DFT results

NdRhSi₂ (neodymium rhodium silicide) [Cmcm], (010) facet, terminated by Si over Nd
functional: r²SCAN
surface energy: 1.7 J/m²

OsAl [Pm-3m], (221) surface
functional: r²SCAN
surface energy: 2.7 J/m²

(110)-oriented Ti3P-type Nb₃Si surface
functional: r²SCAN
surface energy: 2.2 J/m²

BiCd2Cl7 [P21], (101) surface
functional: r²SCAN+rVV10
surface energy: 0.2 J/m²

Ho₃GaO₆ (holmium gallium oxide) [Cmc2₁], (110) facet
functional: r²SCAN
surface energy: 1.2 J/m²

(100)-oriented L12 FeNi₃ surface [Pm3̄m]
functional: r²SCAN
surface energy: 2.6 J/m²

(112)-oriented CuPN₂ surface [I4̄2d]
functional: r²SCAN+rVV10
remark: may be polar
surface energy: 1.9 J/m²

(110)-oriented η-carbide Mo₃Co₃C surface
functional: r²SCAN
surface energy: 2.9 J/m²

Ti6IrCo [I4/mmm], (100) surface, 4.3 Å film
functional: r²SCAN
surface energy: 2.0 J/m²

Ga2Sn2Bi [P4/mbm], (100) surface, 4.3 Å film
functional: HSE06
remark: doubtful: it includes the strain energy of another functional's geometry
surface energy: 0.4 J/m²

Rh₂InP (rhodium indium phosphide) [Pmmn], (100) facet, t_film = 7.1 Å
functional: HSE06
remark: doubtful: it includes the strain energy of another functional's geometry
surface energy: 1.4 J/m²

(100)-oriented Cd₂TeSe surface [P4̄m2]
functional: r²SCAN+rVV10
surface energy: 0.4 J/m²

Ni₂FeOsO₆ (nickel iron osmium oxide) [R3], (101̄4) facet
functional: r²SCAN+U
remark: may be polar
surface energy: 1.5 J/m²

TiV2Tc2 [P4/mmm], (110) surface
functional: r²SCAN
surface energy: 2.9 J/m²

Mg3CdO4 [Pm-3m], (110) surface
functional: r²SCAN
surface energy: 1.1 J/m²

(111̄)-oriented C₂H₈Cl₂CuN₄ surface [C2/c], terminated by 3 N over H₂N
functional: r²SCAN+rVV10
surface energy: 0.2 J/m²